Crystal; Space group; Functional; Remark; Result
tungsten-tantalum-copper glass (64 at.% W, 24 at.% Ta and 12 at.% Cu); -; r2SCAN meta-GGA; a learned potential made the glass; "Fermi-level density of states 0.69 per eV per atom; noninteracting Sommerfeld coefficient 1.9 ×10⁻⁴ k_B/K per atom"
CaPdP; P-6m2; r2SCAN meta-GGA; -; "E above hull 11 meV atom⁻¹; cohesive energy 4.31 eV atom⁻¹; DOS(EF) 0.42 per eV per atom; unrenormalised electronic heat capacity coefficient 3.00 mJ/(mol K²); density ρ 4.95 g cm⁻³"